Calculated properties

Formula  Space group  Theory  Remark  Result
rhombohedral Zr$_6$Al$_7$  R-3m  DFT (r2SCAN)  -  volume of the conventional unit cell (hexagonal axes, 39 atoms) 731.6 Å³
AcH2F6  C2/m  DFT (r2SCAN)  -  unit cell volume 227.2 Å³; number of formula units Z 2
monoclinic Ga$_4$Se$_3$STe$_2$  Cm  DFT (PBEsol)  -  unit-cell volume 548.3 Å³; number of formula units Z 2
CsAuGeSe3  C2/m  HSEsol  -  cell volume V (24 atoms) 775.2 Å³
bcc cesium  -  DFT (r2SCAN)  -  unit cell volume (2 atoms) 247.0 Å³; volume per atom 123.5 Å³
cubic WRu$_3$  Pm-3m  DFT (r2SCAN)  -  volume of the unit cell 56.31 Å³; number of atoms in the cell 4
monoclinic Dy$_4$Te$_3$S$_4$  C2/m  DFT (r2SCAN)  -  volume of the unit cell 609.4 Å³; number of atoms in the cell 22
Gd4O5F2  R-3m  DFT (r2SCAN)  -  conventional cell volume (hexagonal axes, 33 atoms) 460.7 Å³; volume per atom 13.96 Å³
tetragonal Na$_2$CdSnSe$_4$  I-4  MACE-MPA-0 (machine-learned potential)  doubtful: it relaxed to a cell whose proportions differ from the given one's by over 8%  unit-cell volume (Z = 2) 505.6 Å³; volume per atom 31.60 Å³
trigonal CsTmMnCl$_6$  P312  r2SCAN+U+rVV10  -  cell volume V 295.4 Å³; number of formula units Z 1
orthorhombic perovskite CaCoO$_3$  -  r2SCAN+U  -  unit-cell volume 215.6 Å³; number of atoms in the cell 20
monoclinic Cs$_2$NiSe$_4$  C2/m  r2SCAN+rVV10  -  unit cell volume 447.0 Å³; number of atoms in the cell 14